Computed values

r2SCAN+rVV10 with HSE06 band edges predicts that 1L-In2Se3-oct/1L-HfNCl (remark: this method failed a lab check: barrier for holes) has a valence band lineup (HfNCl measured from In2Se3-oct) of -0.576 eV.
r2SCAN+rVV10 with HSE06 band edges predicts that WS2 on WSi2N4 (remark: this method failed a lab check: barrier for holes) has a valence band lineup (WSi2N4 measured from WS2) of 0.163 eV.
r2SCAN+rVV10 with HSE06 band edges predicts that 1L-HfS2/1L-ZrNCl (remark: this method failed a lab check: barrier for holes) has a valence band lineup (ZrNCl measured from HfS2) of -0.507 eV.
r2SCAN+rVV10 with HSE06 band edges gives 1L-PtTeSe/1L-Sb2Te3 (remark: this method failed a lab check: barrier for holes) a valence band lineup (Sb2Te3 measured from PtTeSe) of 0.319 eV.
r2SCAN+rVV10 with HSE06 band edges predicts that 1L-HfSe2/1L-PtS2 (remark: this method failed a lab check: barrier for holes) has a valence band lineup (PtS2 measured from HfSe2) of -1.00 eV.
r2SCAN+rVV10 with HSE06 band edges predicts that 1L-ZrSSe/1L-HfSe2 (remark: this method failed a lab check: barrier for holes) has a valence band lineup (HfSe2 measured from ZrSSe) of 0.433 eV.
r2SCAN+rVV10 with HSE06 band edges gives 1L-MoxW1−xS2 (x = 0.25)/1L-ZrSSe (remark: this method failed a lab check: barrier for holes) a valence band lineup (ZrSSe measured from Mo0.25W0.75S2) of -0.335 eV.
r2SCAN+rVV10 with HSE06 band edges gives 1L-BiClTe/1L-SnSe2 (remark: this method failed a lab check: barrier for holes) a valence band lineup (SnSe2 measured from BiClTe) of -0.466 eV.